At the r²SCAN level, VMnB8 (P2/m) shows a unit-cell volume (10 atoms) of 74.20 Å³. According to GGA-PBEsol, Mg2Er (Fd-3m) has a volume of the conventional unit cell (Z = 8) of 625.0 Å³ and a volume per atom of 26.04 Å³. At the GGA-PBEsol level, orthorhombic N<sub>4</sub>NbTi<sub>2</sub>V (No. 65) shows a conventional cell volume of 150.3 Å³ and a number of formula units Z of 2. According to PET-OMat-S (machine-learned potential), bcc W has a volume of the conventional unit cell (2 atoms) of 32.34 Å³. According to PET-OMAD-S (machine-learned potential), hexagonal IrSb<sub>2</sub>Sc<sub>6</sub> (No. 189) has a cell volume of 194.1 Å³ and a number of formula units Z of 1. At the GGA-PBEsol level, MgCdSe2 (R-3m) shows a cell volume (hexagonal axes, 12 atoms) of 256.7 Å³. At the r²SCAN+D3(BJ) level, trigonal Pt<sub>3</sub>S<sub>4</sub>Se<sub>4</sub>Sn (No. 156) shows a unit cell volume (12 atoms) of 253.0 Å³. According to r²SCAN+SOC, trigonal Ag<sub>2</sub>LaSi<sub>2</sub>Sr (No. 164) has a unit cell volume (6 atoms) of 146.5 Å³.